Crystal, Functional, Largest magnetic moment from the spin density integrated over an atomic sphere [Bohr magnetons], Stabilization energy of the best altermagnetic state over the best competing magnetic state [meV per magnetic atom], experiment
pyrite-type MnSe2, r²SCAN, 4.34, -2.7, "ordered moment = 5 μB (cubic, for Mn, 4.2 K)"